K2AgAu2 in No. 64; r²SCAN+rVV10; intermediate principal plasma energy normalized to the largest 0.70; solar-weighted absorptance of a planar surface 48 %; T_vis (daylight, 10 nm thick film) 59 %; plasmonic figure of merit −ε′/ε″ at 633 nm 0.66; R(633 nm) 44 %; difference in %R between polarizations (λ = 633 nm) 64 points